First-principles data

Within r2SCAN+rVV10, monoclinic C$_{8}$H$_{8}$CdN$_{4}$S$_{2}$ in C2/c is found to have a hole mass along an axis tilted 17° from [101] of 1.5 m₀, a hole mass along an axis tilted 3° from [10$\bar{1}$] of 4.2 m₀ and a b-axis hole effective mass of 12 m₀.
Within DFT (r2SCAN), rhombohedral BaSiF in R$\bar{3}$m is found to have a hole effective mass m$_{h}$* in the (001) plane of 2.3 m₀ and a c-axis hole mass m$_{h}$,c of 1.3 m₀.
monoclinic RbBiMnSe$_{3}$ in P2$_{1}$/m was studied in r2SCAN+rVV10, where its b-axis hole effective mass equals 1.5 m₀, its hole effective mass at 9° from the normal to the ab plane equals 3.2 m₀ and its effective mass of holes at 9° to the a-axis equals 6.6 m₀.
Within r2SCAN+U, monoclinic BaV$_{10}$O$_{17}$ in C2/c is found to have a b-axis hole effective mass of 14 m₀ and an effective mass of holes at 16° to the bc-plane normal of 24 m₀.
orthorhombic FrSbTeO$_{6}$ in Imma was studied in DFT (r2SCAN), where its m$_{h}$* along a equals 1.6 m₀, its c-axis hole mass m$_{h}$,c equals 3.1 m₀ and its b-axis hole effective mass equals 6.1 m₀.
Within DFT (r2SCAN), monoclinic Li$_{2}$Cd$_{2}$TeO$_{6}$ in C2/m is found to have a b-axis hole effective mass of 3.3 m₀, a hole mass along an axis tilted 7° from [101] of 5.7 m₀ and a hole mass along an axis tilted 2° from [10$\bar{1}$] of 11 m₀.
Within r2SCAN+U, orthorhombic ZnMnGeO$_{4}$ in Pnma is found to have a b-axis hole effective mass of 14 m₀, a c-axis hole mass m$_{h}$,c of 24 m₀ and a m$_{h}$* along a of 31 m₀.
monoclinic Nd$_{2}$(CN$_{2}$)$_{3}$ in C2/m was studied in DFT (r2SCAN), where its hole eff. mass (3° from c) equals 0.85 m₀, its b-axis hole effective mass equals 5.1 m₀ and its effective mass of holes at 3° to the bc-plane normal equals 19 m₀.